Simulation summary

1. Na<sub>2</sub>PmPuTe<sub>4</sub> in P2/m, No. 10: r2SCAN+rVV10 (remark: 4f levels left out) energy above hull (E<sub>hull</sub>) 0.0 meV atom⁻¹, D<sub>calc</sub> 6.05 g/cm3, net moment of the non-4f electrons 0.00 μB per formula unit
2. Na<sub>4</sub>AgF<sub>5</sub> in Immm, No. 71, V<sub>Na</sub> center, 4i position, fractional coordinates 0, 0, 0.4: r2SCAN with HSE06 band edges (remark: further charges may be stable; Its formation energy is below zero at every Fermi level, so either the crystal takes up this defect in bulk, or a competing phase that would limit it isn't listed) 0–0 transition energy for electron capture starting from charge state 0 1.85 eV, relaxation energy E<sub>rel</sub> (electron capture, initial charge 0) 1.57 eV, ⟨ħω⟩ (e⁻ capture, initial q = 0) 44 meV, Huang–Rhys factor S (lower bound, electron capture, q = 0) 35.3, classical barrier for nonradiative electron capture in the 0 charge state 0.01 eV
3. Hf<sub>2</sub>CrN in P6<sub>3</sub>/mmc, No. 194: DFT-r2SCAN (remark: not the ground state) total magnetic moment per atom 0.62 μB/atom
4. Na<sub>2</sub>Mo<sub>3</sub>Te<sub>3</sub>O<sub>16</sub> in C2, No. 5: r2SCAN + spin-orbit coupling valence-band spin-splitting energy 0.00 meV, spin-orbit-induced spin splitting in the conduction band 66 meV
5. Y<sub>6</sub>RuZn<sub>5</sub> in Cmmm, No. 65: DFT-r2SCAN stiffness coefficient c<sub>11</sub> 130 GPa, stiffness coefficient c<sub>12</sub> 34.4 GPa, stiffness coefficient c<sub>13</sub> 52.6 GPa, stiffness coefficient c<sub>22</sub> 132 GPa, stiffness coefficient c<sub>23</sub> 52.2 GPa, stiffness coefficient c<sub>33</sub> 108 GPa
6. Sc(NH<sub>3</sub>)Cl<sub>3</sub> in P-1, No. 2, n-type carriers: HSE06 + spin-orbit coupling thermopower S with 1e+18 carriers/cm³ at 600 K -759 μV/K, thermopower S with 1e+19 carriers/cm³ at 600 K -561 μV/K, thermopower S with 1e+20 carriers/cm³ at 600 K -362 μV/K, thermopower S with 1e+21 carriers/cm³ at 600 K -164 μV/K
7. calcite-type VBO3 in R-3c: r2SCAN+U shifted to the HSE06 gap long-wavelength refractive index 1.99, high-frequency relative permittivity 3.95, refractive index n (λ = 589 nm) 2.05, birefringence Δn at long wavelengths 0.054, 589 nm birefringence 0.053, reciprocal dispersive power 18
8. Ra<sub>3</sub>PuSe<sub>7</sub> in Imm2, No. 44: r2SCAN+rVV10 mean Bader charge on radium atoms 1.47 e, mean Bader charge on plutonium atoms 1.85 e, mean Bader charge on selenium atoms -0.90 e
9. Y<sub>6</sub>SeO<sub>12</sub> in R-3, No. 148, V<sub>O</sub> center, on the 18f position with (x, y, z) = (0.04, 0.18, 0.89): r2SCAN with HSE06 band edges (remark: further charges may be stable) 300 K emission peak width (FWHM) for capture of a CBM electron by the +1 charge state 0.69 eV
10. amorphous La2O3, O vacancy, mean over sites: DFT-HSE06 (remark: this method failed its lab check; a learned potential made the glass) effective correlation energy U for charge state +1 0.47 eV
11. Ga2Al3Sb5 in Imm2, (010) surface: r2SCAN+rVV10 surface energy 0.67 J/m2
12. C16H24MnN6O10S4 in P-1: r2SCAN + spin-orbit coupling spin magnetisation 0.10 T
13. Fe<sub>3</sub>Co<sub>5</sub> in Fmmm, No. 69: DFT-r2SCAN lightness in the CIE L*a*b* color space 78, a* 0.00, CIELAB b* -1, colour coordinate C* (CIELAB) 1
14. PdSiS<sub>3</sub> in C2/m, No. 12: r2SCAN+rVV10 and r2SCAN Froehlich coupling parameter of the electron polaron 0.235, polaronic binding energy of a conduction electron 13 meV, polaron mass for electrons 0.61 m₀, α<sub>h</sub> 0.389, polaronic binding energy of a hole 22 meV, polaron-renormalised hole mass 1.9 m₀
15. galena (PbS) in Fm-3m, -1% biaxial strain in the (111) plane: WC softest optical mode frequency at q = 0 (negative if unstable) 89.05 1/cm
16. Th2Au in I4/mcm: DFT-r2SCAN σ<sub>abs</sub>/V for a small spherical nanoparticle in water at λ = 400–700 nm 13 μm²/μm³, σ<sub>abs</sub>/V for a small spherical nanoparticle in water at λ = 700–1350 nm 2.7 μm²/μm³